Calculated properties

r2SCAN+rVV10 run on amorphous Hf80Zr11Mg9 oxynitride with 35% N (remark: a learned potential made the glass) finished: electronic dielectric constant εel = 5.42, static dielectric constant ε0 = 25.4
Boltzmann equation in PET-MAD, on a structure that the potential relaxed and DFT didn't run on LiIrSe2 (R-3m), temperature: 300 finished: average fractional linewidth Γ/ω at T = 300 K from the phonon BTE with an ML potential = 17.41 %
r2SCAN meta-GGA run on V2NiCu (P21/m, no. 11) finished: E_form = -0.11 eV per atom
r2SCAN+rVV10 run on Cs2CaSe2 (Ibam, no. 72) finished: total magnetic moment per atom = 0.00 Bohr magnetons per atom